With r2SCAN meta-GGA, we obtain for IrCuZn in C2/m a shear modulus of 63.6 GPa, a Young's modulus of 172 GPa, a Poisson ratio of 0.35, a density of 13.5 g/cm³, a hydrostatic bulk modulus of 193 GPa and a universal anisotropy index of 1.6.

With r2SCAN meta-GGA, we obtain for Ag$_{27}$In$_{4}$P in Pm-3m a shear modulus of 25 GPa and a Young's modulus of 69 GPa.

Calculations on SrThP$_{2}$S$_{8}$ in P4$_{2}$/mbc with r2SCAN+rVV10 yield a shear modulus of 17.1 GPa, a Young's modulus of 44.1 GPa, a Poisson ratio of 0.29, a density of 3.57 g/cm³, a hydrostatic bulk modulus of 33.5 GPa and a universal anisotropy index of 0.27.

Calculations on Mg$_{2}$CuIn$_{8}$ in P4/mmm with r2SCAN meta-GGA yield a shear modulus of 7.9 GPa, a Young's modulus of 22.6 GPa, a Poisson ratio of 0.42, a density of 6.65 g/cm³, a hydrostatic bulk modulus of 48.9 GPa and a universal anisotropy index of 4.1.

Calculations on HfNiP in Pnma with r2SCAN meta-GGA yield a shear modulus of 96.9 GPa, a Young's modulus of 251 GPa, a Poisson ratio of 0.29, a density of 10.8 g/cm³, a hydrostatic bulk modulus of 202 GPa and a universal anisotropy index of 0.15.

Calculations on Ca$_{2}$AgZn$_{16}$ in R3m with r2SCAN meta-GGA yield a shear modulus of 42.3 GPa, a Young's modulus of 108 GPa, a Poisson ratio of 0.28, a density of 6.76 g/cm³, a hydrostatic bulk modulus of 80.7 GPa and a universal anisotropy index of 0.13.

With r2SCAN meta-GGA, we obtain for KBCF$_{6}$ in P2$_{1}$/c a shear modulus of 8.2 GPa, a Young's modulus of 21.3 GPa, a Poisson ratio of 0.31, a density of 2.45 g/cm³, a hydrostatic bulk modulus of 18.3 GPa and a universal anisotropy index of 1.6.

With r2SCAN meta-GGA, we obtain for Na$_{2}$VO$_{2}$(PO$_{4}$) in P2$_{1}$/c a shear modulus of 14.9 GPa, a Young's modulus of 38.0 GPa, a Poisson ratio of 0.28, a density of 2.76 g/cm³, a hydrostatic bulk modulus of 26.8 GPa and a universal anisotropy index of 0.66.

Calculations on Cd(H$_{2}$PO$_{3}$)$_{2}$·H$_{2}$O in P-1 with r2SCAN+rVV10 yield a shear modulus of 16.8 GPa, a Young's modulus of 43.8 GPa, a Poisson ratio of 0.30, a density of 3.00 g/cm³, a hydrostatic bulk modulus of 33.0 GPa and a universal anisotropy index of 2.1.

Calculations on iron(III) oxide in P-31c with r2SCAN+U yield a shear modulus of 84 GPa and a Young's modulus of 217 GPa. In the lab, Fe2O3 (hematite, R-3c) shows a shear modulus of 91 GPa (298 K, isotropic average) and a Young's modulus of 200 GPa (approximate).

Calculations on GaAlSnTe in Cc with r2SCAN+rVV10 yield a shear modulus of 26 GPa and a Young's modulus of 66 GPa.

With r2SCAN meta-GGA, we obtain for LaYCu3 in Cmcm a shear modulus of 14.6 GPa, a Young's modulus of 41.0 GPa, a Poisson ratio of 0.40, a density of 6.60 g/cm³, a hydrostatic bulk modulus of 69.4 GPa and a universal anisotropy index of 0.75.

Calculations on Ba$_{2}$PtAuAs$_{2}$ in P-6m2 with r2SCAN+rVV10 yield a shear modulus of 34.2 GPa, a Young's modulus of 88.1 GPa, a Poisson ratio of 0.29, a density of 8.58 g/cm³, a hydrostatic bulk modulus of 66.9 GPa and a universal anisotropy index of 0.22.

Calculations on Ir2In3 in P-3m1 with r2SCAN meta-GGA yield a shear modulus of 54.1 GPa, a Young's modulus of 145 GPa, a Poisson ratio of 0.34, a density of 12.5 g/cm³, a hydrostatic bulk modulus of 149 GPa and a universal anisotropy index of 0.25.

With r2SCAN meta-GGA, we obtain for ScNi$_{5}$P in P4/mmm a shear modulus of 75.7 GPa, a Young's modulus of 199 GPa, a Poisson ratio of 0.32, a density of 7.28 g/cm³, a hydrostatic bulk modulus of 179 GPa and a universal anisotropy index of 0.19.

Calculations on Cu5VO6(AsO4) in P21/c with r2SCAN+U yield a shear modulus of 39 GPa and a Young's modulus of 95 GPa.